DFT results

Task: estimate the PW91 result for Cu₆RhPt [P6̄m2, #187].
Answer: unit cell volume (Z = 1) 101.8 Å³